Simulation summary

crystal  space group  theory  result
TlGeF₅  C2/c, No. 15  r2SCAN meta-GGA  E above hull 0.0 meV per atom; cohesive energy E_c 3.99 eV per atom; density 5.64 g/cm^3; energy of formation including the spin-orbit interaction -2.478 eV per atom
SrSbSe₃  P2₁2₁2₁, No. 19  r2SCAN+rVV10  E above hull 0.0 meV per atom; cohesive energy E_c 3.70 eV per atom; density 5.40 g/cm^3; energy of formation including the spin-orbit interaction -1.123 eV per atom
MnSb₂N₄H₈S₄  C2/c, No. 15  r2SCAN+rVV10  E above hull 109 meV per atom; cohesive energy E_c 3.42 eV per atom; density 3.28 g/cm^3; energy of formation including the spin-orbit interaction -0.302 eV per atom
K₃CmSb₂O₆  P3̄m1, No. 164  r2SCAN meta-GGA  E above hull 0.0 meV per atom; cohesive energy E_c 4.47 eV per atom; density 5.02 g/cm^3; total magnetic moment 0.00 μB per formula unit; energy of formation including the spin-orbit interaction -2.087 eV per atom
GdAlCl₆  C2, No. 5  r2SCAN+rVV10  E above hull 56 meV per atom; cohesive energy E_c 4.21 eV per atom; density 3.14 g/cm^3
GeVO₄  I4̄, No. 82  r2SCAN+U  E above hull 154 meV per atom; density 2.91 g/cm^3
C₇H₇BO₃  Cc, No. 9  r2SCAN+rVV10  E above hull 208 meV per atom; cohesive energy E_c 5.23 eV per atom; density 1.53 g/cm^3
Cs₄AmO₅  I4, No. 79  r2SCAN meta-GGA  E above hull 30 meV per atom; cohesive energy E_c 3.78 eV per atom; density 5.96 g/cm^3; energy of formation including the spin-orbit interaction -1.941 eV per atom